{"compound": "SrHfTeO6", "space_group": "P-31c", "method": "r²SCAN", "remark": "without LO-TO splitting", "highest zone-center phonon frequency [cm-1]": 691}
{"compound": "Ba7TeSe5", "space_group": "Cmcm", "system": "(010) face, 2 Ba termination above 2 Se", "method": "r2SCAN+rVV10", "work function [eV]": 3.57}
{"compound": "SrRh5As2", "space_group": "Immm", "system": "(103) face, As termination above 2 Rh", "method": "r²SCAN", "tensile surface stress averaged over directions [N/m]": 1.2}
{"compound": "Cu2CdMnS4", "space_group": "I-42m", "method": "HSE06", "computed gap of one spin [eV]": 3.40}